DFT results

| crystal | space group | case | method | median mean free path Λ of thermal energy carriers [nm] | median heat-carrier speed [km s⁻¹] | median phonon lifetime (heat-carrying modes) [ps] |
|---|---|---|---|---|---|---|
| BiIn<sub>2</sub>Se<sub>4</sub> | No. 126 | at 600 K | r2SCAN+rVV10 | 21 | 1.4 | 16 |
| SiC | P3m1 | at 600 K | r2SCAN meta-GGA | 140 | 6.9 | 19 |
| NiCo<sub>2</sub>SiO<sub>4</sub> | No. 8 | at 300 K | r2SCAN+U | 32 | 2.9 | 9.7 |
| Y<sub>2</sub>MnF<sub>8</sub> | No. 12 | at 300 K | r2SCAN+U | 7.3 | 3.1 | 2.2 |
| CuGaCr4Se8 | F-43m | at 600 K | r2SCAN meta-GGA | 49 | 2.4 | 16 |
| LaTiSbO<sub>6</sub> | No. 149 | at 600 K | r2SCAN meta-GGA | 6.7 | 2.8 | 2.5 |
| β-YF3-type samarium fluoride | - | at 600 K | r2SCAN meta-GGA | 9.1 | 2.7 | 3.0 |
| Y<sub>2</sub>OS<sub>2</sub> | No. 14 | at 600 K | r2SCAN meta-GGA | 16 | 2.9 | 5.1 |
| zirconium tritelluride (ZrTe<sub>3</sub>) | No. 11 | at 300 K | r2SCAN+rVV10 | 37 | 1.8 | 18 |
| La2OS2 | P21/c | at 300 K | r2SCAN meta-GGA | 41 | 2.4 | 15 |
| Cu6TaNbS8 | P-4m2 | at 600 K | r2SCAN meta-GGA | 23 | 2.1 | 8.8 |
| BaSm<sub>2</sub>NiO<sub>5</sub> | No. 71 | at 300 K | r2SCAN+U | 6.8 | 2.4 | 3.0 |
| CsW<sub>3</sub>Cl<sub>9</sub> | No. 147 | at 300 K | r2SCAN+U+rVV10 | 21 | 1.4 | 14 |
| platinum disulfide (PtS<sub>2</sub>) | No. 166 | at 300 K | r2SCAN+rVV10 | 370 | 3.1 | 76 |
| SrGe<sub>3</sub>S<sub>4</sub> | No. 6 | at 600 K | r2SCAN meta-GGA | 3.8 | 1.9 | 2.1 |
| BaMnB<sub>2</sub>O<sub>5</sub> | No. 14 | at 300 K | r2SCAN+U | 30 | 2.6 | 9.4 |